Computed values

Fe3Sn2S2 (R-3m) was studied in r2SCAN, where its unit cell volume (hexagonal axes) equals 357.2 Å³, its number of atoms in the cell equals 21 and its volume per atom equals 17.01 Å³.